Y2Ge2O7 in C2/m, monoclinic, electrons as charge carriers / HSE06+SOC / S (600 K, doping 1e+18 cm⁻³): -481 uV/K / S (600 K, doping 1e+19 cm⁻³): -286 uV/K / S (600 K, doping 1e+20 cm⁻³): -115 uV/K
ordered Cd0.5Zn0.5Se in Cm, monoclinic, valence-band holes / HSE06+SOC / S (600 K, doping 1e+18 cm⁻³): 593 uV/K / S (600 K, doping 1e+19 cm⁻³): 397 uV/K / S (600 K, doping 1e+20 cm⁻³): 216 uV/K / S (600 K, doping 1e+21 cm⁻³): 85 uV/K
CaNiO3 (calcium nickel oxide) in P63mc, hexagonal, electrons as charge carriers / r2SCAN+U+SOC / S (600 K, doping 1e+18 cm⁻³): -836 uV/K / S (600 K, doping 1e+19 cm⁻³): -638 uV/K / S (600 K, doping 1e+20 cm⁻³): -440 uV/K / S (600 K, doping 1e+21 cm⁻³): -244 uV/K
CuGaTeS in Cc, monoclinic, electrons as charge carriers / HSE06+SOC / S (600 K, doping 1e+18 cm⁻³): -352 uV/K / S (600 K, doping 1e+19 cm⁻³): -174 uV/K / S (600 K, doping 1e+20 cm⁻³): -100 uV/K